Calculated properties

Within r2SCAN+D4, As₃PS₃ (Pnma, No. 62) is found to have a magnetic moment of 0.00 μB per formula unit.